## ZrTiSn2S8 (space group P2/m, No. 10)
PBE+D3(BJ) results
unit-cell volume: 256.2 Å³
number of formula units Z: 1
volume per atom: 21.35 Å³

## MnFe2Ni5 (space group Cmmm)
DFT-PBEsol results
unit-cell volume (16 atoms): 172.8 Å³

## gamma-zinc phosphate
DFT (r2SCAN) results
unit-cell volume: 318.8 Å³
number of atoms in the cell: 26

## C15 HfW2
optB88-vdW results
unit-cell volume (Z = 8): 439.5 Å³
volume per atom: 18.31 Å³

## V2Rh5Si (space group Pbam)
DFT (r2SCAN) results
unit-cell volume (Z = 2): 213.4 Å³

## KRbLaYTe4 (space group P2/m)
MACE-MPA-0 (machine-learned potential) results
unit-cell volume (8 atoms): 313.9 Å³

## Ba2AgFeO6 (space group Fm-3m, No. 225)
r²SCAN+U results
unit-cell volume: 528.0 Å³
number of atoms in the cell: 40
volume per atom: 13.20 Å³

## NbS4 (space group C2/m)
HSEsol results
unit-cell volume: 469.6 Å³
number of formula units Z: 4
volume per atom: 23.48 Å³

## AgGaSSe (space group Pm, No. 6)
DFT (LDA) results
unit-cell volume (8 atoms): 148.0 Å³

## Mn2FeNi3 (space group Cmmm, No. 65)
DFT (LDA) results
unit-cell volume (12 atoms): 121.1 Å³
volume per atom: 10.09 Å³

## AlIn3Si2S2 (space group C2, No. 5)
mBEEF results
unit-cell volume: 413.6 Å³
number of formula units Z: 2
volume per atom: 25.85 Å³

## CuCo2Al3 (space group P4/mmm)
PET-OMat-S (machine-learned potential) results
unit-cell volume: 72.99 Å³
number of atoms in the cell: 6

## cubic BAs (space group F-43m)
DFT (r2SCAN) results
unit-cell volume (Z = 4): 109.7 Å³

## SrCaAu2 (space group Amm2, No. 38)
DFT (LDA) results
unit-cell volume: 204.4 Å³
number of formula units Z: 2

## scandium monotelluride (space group P63/mmc, No. 194)
PET-OMAD-S (machine-learned potential) results
unit-cell volume: 194.6 Å³
number of atoms in the cell: 8
volume per atom: 24.33 Å³

## lead tellurate (space group C2/c, No. 15)
DFT (r2SCAN) results
unit-cell volume (Z = 4): 323.3 Å³

## Mg2AsI (space group R-3m)
r²SCAN+rVV10 results
unit-cell volume (hexagonal axes): 627.8 Å³
number of formula units Z: 6
volume per atom: 26.16 Å³

## In4HgSeS2 (space group P2/m, No. 10)
DFT (r2SCAN) results
unit-cell volume (Z = 1): 194.9 Å³
volume per atom: 24.36 Å³

## AuPdZn2 (space group Fm-3m, No. 225)
PET-OMat-S (machine-learned potential) results
unit-cell volume (16 atoms): 244.1 Å³

## titanium orthosilicate (space group I-4m2, No. 119)
MACE-MPA-0 (machine-learned potential) results
remark: doubtful: the cell's symmetry or starting geometry may have kept it from a lower structure
unit-cell volume: 250.5 Å³
number of formula units Z: 2

## germanium carbide (space group R3m, No. 160)
DFT-PBEsol results
unit-cell volume (hexagonal axes, 42 atoms): 499.2 Å³

## ScPt2In (space group Cmcm, No. 63)
DFT (LDA) results
unit-cell volume: 268.0 Å³
number of formula units Z: 4

## Ta2FeIr2CoAl2 (space group P-4m2, No. 115)
MACE-MPA-0 (machine-learned potential) results
remark: doubtful: it relaxed to a cell whose proportions differ from the given one's by over 8%
unit-cell volume: 113.3 Å³
number of atoms in the cell: 8

## rock-salt yttrium arsenide
PET-MAD-S 1.6 (machine-learned potential) results
unit-cell volume: 197.2 Å³
number of atoms in the cell: 8